Simulation summary

Task: estimate the HSE06 result for Mg_Ti in rutile TiO2 (space group P42/mnm) (remark: sensitive to the host's soft mode; shallow levels aren't counted).
Answer: highest stable charge state 0 e and most negative thermodynamically stable charge state -2 e

Task: estimate the r2SCAN result for SrAg2ScF8 (space group P-1).
Answer: θCW 224 K

Task: estimate the PBEsol result for MnFeGe2 (space group P4/mmm) ((100) biaxial strain, ε = -1.5%).
Answer: cell volume per atom 12 Å^3/atom

Task: estimate the r²SCAN+rVV10 result for InSbS (space group C2/m).
Answer: E_hull 57 meV atom⁻¹, E_coh per atom 3.27 eV atom⁻¹, mass per unit volume 5.05 g/cc and formation energy per atom including spin-orbit coupling -0.431 eV atom⁻¹

Task: estimate the r2SCAN result for Ba4PtSi3 (space group Pmm2).
Answer: imaginary part of the dielectric constant due to interband transitions at 0.5 eV 24, imaginary part of the dielectric constant due to interband transitions at 0.75 eV 22, imaginary part of the dielectric constant due to interband transitions at 1 eV 21, imaginary part of the dielectric constant due to interband transitions at 1.25 eV 13, imaginary part of the dielectric constant due to interband transitions at 1.5 eV 11 and imaginary part of the dielectric constant due to interband transitions at 2 eV 11

Task: estimate the r²SCAN shifted to the HSE06 gap result for CaHgF5 (space group C2/c).
Answer: long-wavelength index of refraction 1.91, high-frequency dielectric constant 3.66, n(589 nm) 1.52, double refraction at long wavelengths 0.245, optical birefringence at 589 nm 1.459 and direct absorption onset at α = 1 μm⁻¹ 1.56 eV

Q: What does r²SCAN+rVV10 give for marcasite-type CuSe2 (001) on β-WP2 (010)?
A: The work of separation per unit area is 1.30 J m-2, the shortest interatomic distance across the interface is 2.24 angstrom and the ΔΦ (CuSe2 relative to WP2) is 0.159 eV.

Task: estimate the r2SCAN result for MoTc2Ga (space group P42/mmc).
Answer: formation energy from the elements -0.1 eV atom⁻¹

Q: What does r²SCAN+rVV10 give for Li2Tl2PuSe4 (space group C2/m)?
A: The cell volume per atom is 25 Å^3/atom.

Task: estimate the PBEsol result for Mg4NiGa (space group I422).
Answer: bulk modulus 61 GPa

Q: What does r²SCAN+rVV10 give for RbZnIF2 (space group Cmcm)?
A: The conduction-band effective mass along b is 0.39 m₀, the electron mass parallel to the c-axis is 0.47 m₀ and the electron effective mass along a is 0.63 m₀.

Task: estimate the r2SCAN result for VPt6Ga (space group P4/mmm).
Answer: bulk modulus 246 GPa

Q: What does r²SCAN+DMFT at 600 K with a fixed double counting give for La4NiZr2N7 (space group Immm) (double counting: fixed, bands: r2scan, kelvin: 600)?
A: The magnetic-ion contribution to the states at the poorer edge of the DMFT gap (0 if there is no gap or a wide band sets it) is 0.00 %.

Q: What does PBEsol give for BaLaAg2Zn2 (space group P-3m1)?
A: The bulk modulus is 46 GPa.

Task: estimate the r2SCAN result for the PdNiIn3(10-10) surface (space group P-3m1) (film 11.5 angstroms in thickness).
Answer: ⟨dNN⟩ 2.625 angstrom, distance between the top and bottom atomic planes of the slab 10.40 angstrom and minimum nearest-neighbour distance 2.496 angstrom

Q: What does r2SCAN give for LiTlZnF4 (space group P21/m)?
A: The electron DOS effective mass is 1.1 m₀, the effective density of states at the conduction band edge at room temperature is 3e+19 per cm³, the splitting between the lowest and second-lowest conduction bands is 0.59 eV, the effective mass of holes is 2.4 m₀, the hole DOS mass mdh is 8.7 m₀ and the NV (300 K) is 6.5e+20 per cm³.

Q: What does PET-OMAD-S (machine-learned potential) give for ZrAu4Zn3 (space group P4/mmm)?
A: The arithmetic mean of the Voigt and Reuss shear moduli is 23.60 GPa, the modulus of elasticity (Hill average) is 66.75 GPa, the single-crystal elastic constant C11 is 174.7 GPa, the single-crystal elastic constant C12 is 84.63 GPa, the single-crystal elastic constant C13 is 126.8 GPa and the single-crystal elastic constant C33 is 142.6 GPa.

Q: What does r²SCAN+rVV10 give for C11H14Ag2I3NS2 (space group P-1)?
A: The EFG Vzz (N) is -6.02 ×10²¹ V/m², the (Vxx − Vyy)/Vzz at the N site is 0.21, the magnitude of the N quadrupole coupling constant is 2.98 MHz and the highest N NQR frequency is 2.39 MHz.

Q: What does r2SCAN give for YMgCrS4 (space group Imma)?
A: The Néel temperature is 41 K, the magnetic transition temperature from mean-field theory (MFT) is 82 K, the θCW is 46 K, the magnon bandwidth is 29 meV, the maximum magnon velocity v_max is 2.9 km s⁻¹ and the magnon velocity (minimum) is 1.8 km s⁻¹.

Task: estimate the r2SCAN result for BaIn (space group I4/mmm).
Answer: DOS within ~0.4 eV of EF 0.702 states/eV per atom and relative energy vs. the P-1 polymorph -2.46 meV atom⁻¹

Task: estimate the r2SCAN result for K2VMnH6 (space group Fm-3m).
Answer: bulk modulus 48 GPa

Q: What does PBEsol give for Pb2SeTe (space group Pmm2) (+1.6% strain applied along the [010] axis) (remark: without LO-TO splitting)?
A: The highest-frequency Γ mode without LO–TO splitting is 84 1/cm.

Q: What does r²SCAN+U give for NaEuCu2F8 (space group I422)?
A: The formation energy from the elements is -2.8 eV atom⁻¹.

Task: estimate the r²SCAN+rVV10 result for cubic Ge (100) on tetragonal Si3Ge (110) [diamond structure (100)], lattice match 2.
Answer: work of separation per unit interface area 2.77 J m-2 and shortest interatomic distance across the interface 2.38 angstrom